Calculated properties

Crystal & Symmetry & Functional & Remark & top zone-centre optical mode [cm-1] \\
\hline
InSn & Pm-3m & DFT (r2SCAN) & without LO-TO splitting & 78 \\